First-principles data

According to r²SCAN, the WMoCrC₃ (112̄0) surface (P3m1) (7.1 Å thick film) has an E_vac − E_F of 4.43 eV. According to r2SCAN+rVV10 with HSE06 band edges, Be on Al's site in MgAl2S4 (R-3m) (in the growth that favours it most) (remark: further charges may be stable) has a formation energy in the +1 charge state with the Fermi level at the valence band maximum of 1.12 eV, a formation energy in the 0 charge state with the Fermi level at the valence band maximum of 0.68 eV and a formation energy in the -1 charge state with the Fermi level at the valence band maximum of 1.47 eV. According to HSE06, Fe₂Pd (Cmmm) has an atomic volume of 14.0 Å^3/atom. According to PBEsol, ordered Mg₀.₅Cd₀.₂₅Zn₀.₂₅S (Amm2) has a wavenumber of the lowest-lying optical phonon at the Brillouin zone centre (negative if imaginary) of 48.03 cm-1, a mean high-frequency relative permittivity of 5.079 and a polarization-averaged long-wavelength refractive index of 2.254. According to HSE06, BaCo₂Si (P6₃/mmc) (-3.6% biaxial strain parallel to (0001), zero out-of-plane strain) has a density of states N(E) averaged over approximately E_F ± 0.2 eV of 0.294 states/eV per atom, a spin polarization around the Fermi energy of -7.83 % and a maximum local spin moment of 1.740 μB. According to PBEsol, CsLaZnF₆ (P312) (remark: doubtful) has a hole effective mass m_h* harmonically averaged over directions of 7.136 mₑ. At the r2SCAN+rVV10 level, the tetragonal CuAlSe₂(110)/tetragonal CuInS₂(110) interface, fit 2 shows an interfacial separation energy per unit area of 1.31 J m⁻², a minimum film–substrate interatomic distance of 2.24 Å and an interfacial dipole step Δ_dip of 0.16 eV. According to r2SCAN+rVV10, Ca4MgTe5 (R-3m) has a phonon cut-off frequency ν_max of 246 cm-1, a highest longitudinal-optic mode frequency at the Brillouin zone centre of 246 cm-1, a ⟨ω_ph⟩ of 127 cm-1, an equivalent Debye temperature for the first phonon frequency moment of 244 K, a width of the largest phonon bandgap of 10 cm-1 and a phonon zero-point energy E_ZP of 23.7 meV atom⁻¹.